GGA-PBEsol predicts that K₂CaIBr₃ (Cm) (uniaxial [010] strain of +1%) has a softest optical mode frequency at q = 0 (negative if unstable) of 40.72 cm⁻¹, a mean electronic dielectric constant ε∞ of 3.152 and a n∞ (orientational average) of 1.775. r²SCAN gives Ca₆In₅N (R3̄c) an EFG tensor eigenvalue Vzz for Ca of -2.35 ×10²¹ V/m², a calcium electric field gradient (EFG) asymmetry parameter of 0.36, a magnitude of the Ca quadrupole coupling constant of 2.32 MHz, a position of the highest-frequency peak in the calcium NQR spectrum of 0.490 MHz, an EFG tensor eigenvalue Vzz for N of 0.21 ×10²¹ V/m² and a nitrogen electric field gradient (EFG) asymmetry parameter of 0.00. HSE predicts that a random alloy of BaMo0.65W0.35O4 (I41/a) has a theoretical band gap in the presence of spin-orbit coupling of 5.63 eV and a theoretical bandgap bowing coefficient b of 0.96 eV. r²SCAN predicts that Y3Sc (P63/mmc) has a volume of 31.4 A^3/atom. HSE predicts that La at the Sr position (La_Sr) in SrThBr₆ (Pmma) (remark: further charges may be stable) has a trap level Et − Ev (0/+1) of 3.44 eV and a donor ionization energy (0/+1) of 0.37 eV. r2SCAN+U gives Cs₂LiMo₃F₁₂ (R3̄m) a theoretical minimum direct energy gap of 3.84 eV. r2SCAN+rVV10 gives AsI₃F₆ (P1̄) a mean As Bader volume of 5.0 Å³, a mean I Bader volume of 40.0 Å³ and a mean F Bader volume of 15.2 Å³. r²SCAN predicts that KPaOS₂ (P4/mmm) has a formation energy from the elements of -2.38 eV/atom. GGA-PBEsol predicts that Hf₅Mn₄Cu (P4/mmm) has a theoretical bandgap of 0.00 eV. r2SCAN with HSE06 band edges predicts that Fe at the Ti position (Fe_Ti) in Nd₂Ti₂O₅S₂ (I4/mmm) (remark: further charges may be stable) has a full width at half maximum of the emission band at 300 K for hole capture at charge -2 of 0.47 eV. r2SCAN shifted to the HSE06 gap gives LuAuSn (F4̄3m) a 589 nm absorption coefficient due to k-conserving transitions of 47 per μm and an ideal solar cell efficiency η (thickness L = 0.5 μm, direct absorption) of 0.1 %. vdW-DF3-opt2 predicts that Sn₂Si₃Ge₃ (Pm) has a formation energy from the elements of 0.10 eV/atom. r2SCAN+rVV10 predicts that amorphous Si50Li23Al15Sr12 oxide (remark: a learned potential made the glass) has a cv (harmonic, 100 K) of 0.276 kJ/(kg K), a cv (harmonic, 150 K) of 0.429 kJ/(kg K), a cv (harmonic, 200 K) of 0.554 kJ/(kg K), a cv (harmonic, 250 K) of 0.656 kJ/(kg K), a cv (harmonic, 300 K) of 0.738 kJ/(kg K) and a cv (harmonic, 400 K) of 0.858 kJ/(kg K). r²SCAN predicts that Y₂CrO₆ (C2/c) has a magnetic moment of 0.00 Bohr magnetons per atom. PET-OMat-S (machine-learned potential) gives W₂Ta₂C₃ (C2/m) a formation energy from the elements of -0.33 eV/atom. r²SCAN predicts that PbAt₄O₁₂ (P1̄) has an EFG tensor eigenvalue Vzz for Pb of 21.3 ×10²¹ V/m² and a lead electric field gradient (EFG) asymmetry parameter of 0.93. r²SCAN predicts that AgAsS₂O₈ (R3̄) has an E_above_hull of 73 meV per atom, a cohesive energy of 3.97 eV/atom and a ρ of 4.24 g cm⁻³. r²SCAN gives Hf₂Ni₉Ga (P4/mmm) a magnitude of the Ga quadrupole coupling constant of 1.04 MHz and a position of the highest-frequency peak in the gallium NQR spectrum of 0.518 MHz. r2SCAN shifted to the HSE06 gap gives Li₃Cd₂AuO₆ (C2/m) a principal index of refraction at λ = 589 nm with vibration direction 52° from c of 2.31, a n (λ = 589 nm, E at 33° to a) of 2.34 and a refractive index at 589 nm for light polarized along b of 2.38. r²SCAN gives Ga₆P₃AsSb₂ (P3m1) an elastic stiffness c44 of 39.07 GPa, a νH of 0.241, an empirically predicted hardness HV of 6.462 GPa, a longitudinal sound speed in the polycrystalline material of 5.062 km s⁻¹, a polycrystalline transverse sound velocity of 2.955 km s⁻¹ and a ΘD (elastic) of 341.0 K. r2SCAN+rVV10 predicts that C17H15IO2S (P-1) has an E_above_hull of 198 meV per atom, a cohesive energy of 4.98 eV/atom, a ρ of 1.86 g cm⁻³ and a ΔEf with SOC of -0.082 eV/atom. r²SCAN gives MnFeAl4 (P4/mmm) a mean Mn Bader volume of 17.3 Å³, a mean Fe Bader volume of 20.9 Å³ and a mean Al Bader volume of 10.4 Å³. r2SCAN with spin–orbit coupling predicts that holes in CaNbO2N (Pmc21) has a 900 K Seebeck coefficient when doped to 1e+18 carriers per cubic centimeter of 750 μV K⁻¹, a 900 K Seebeck coefficient when doped to 1e+19 carriers per cubic centimeter of 551 μV K⁻¹, a 900 K Seebeck coefficient when doped to 1e+20 carriers per cubic centimeter of 354 μV K⁻¹ and a 900 K Seebeck coefficient when doped to 1e+21 carriers per cubic centimeter of 162 μV K⁻¹. r²SCAN predicts that CeNiPaS₄ (P1̄) has a site-resolved magnetic moment (Ce) of 0.94 μB, a site-resolved magnetic moment (Ni) of -0.08 μB and a site-resolved magnetic moment (Pa) of 0.09 μB. r²SCAN gives a LaYRuCu(110) slab (F4̄3m) (d_slab = 7.3 Å) an avg. NN distance rNN of 2.871 Å, a slab thickness between the outermost nuclei of 5.309 Å and a shortest interatomic distance of 2.664 Å. r2SCAN+U and HSE06 predicts that Sr₄MoO₆ (C2/c) has an electronic part of the relative permittivity (εel) of 3.98, an ionic part of the relative permittivity of 12.7, an index of refraction (n) of 2.00, a birefringence of 0.110, a sub-bandgap reflectance of 0.111 and an electronic polarizability volume of 19.9 Å³ per formula unit. r2SCAN+rVV10 gives lithium niobate-type LiTaO₃(101̄0) with a Fe(110) overlayer (remark: this method failed a lab check: a work of adhesion's change between two substrates) a separation work of 1.59 J/m2, a work of adhesion (lesser of the work of separation and twice the metal surface energy) of 1.59 J/m2 and a contact angle of 116 deg. r²SCAN predicts that LiNiCoS4 (Imma) (no spin) has a volume of 15.9 A^3/atom. r2SCAN+rVV10 gives InAl₃Te₄ (P6₃mc) an E_above_hull of 15 meV per atom, a cohesive energy of 3.42 eV/atom, a ρ of 4.54 g cm⁻³ and a ΔEf with SOC of -0.424 eV/atom. PET-OMat-S (machine-learned potential) gives Sn₄AsI₂Br₃ (C2/m) a volume of 36.4 A^3/atom. HSE predicts that CrRuO₄ (Cmmm) has a theoretical single-spin-channel band gap of 2.71 eV. GGA-PBEsol predicts that TaVFe4Ga2 (I4/mmm) has an elastic stiffness c33 of 367.0 GPa, an elastic stiffness c44 of 136.0 GPa, a νH of 0.282, a longitudinal sound speed in the polycrystalline material of 6.232 km s⁻¹, a polycrystalline transverse sound velocity of 3.433 km s⁻¹ and a ΘD (elastic) of 498.5 K.